Simulation summary

With DFT-r2SCAN, we obtain for cubic Al2Dy3Ni6 [Im-3m, cubic] a temperature coefficient of resistivity at room temperature of 0.37 % per K, a resistivity ρ at T = 77 K of 10 μΩ·cm, a 300 K resistivity of a 8 nm line along the most conductive of the three axes of 100 μΩ·cm, a current-weighted average electron MFP ⟨ℓ⟩ at room temperature of 4.6 nm, a Drude scattering time τ at room temperature of 15 fs and an electron thermal conductivity k_e at room temperature (WF law) of 10 W/(m·K).
With DFT-r2SCAN, we obtain for hexagonal P4Ru6Sc [P-6m2, hexagonal] a temperature coefficient of resistivity at room temperature of 0.38 % per K, a resistivity ρ at T = 77 K of 6.4 μΩ·cm, a 300 K resistivity of a 8 nm line along the most conductive of the three axes of 33 μΩ·cm, a current-weighted average electron MFP ⟨ℓ⟩ at room temperature of 4.9 nm, a Drude scattering time τ at room temperature of 11 fs and an electron thermal conductivity k_e at room temperature (WF law) of 15 W/(m·K).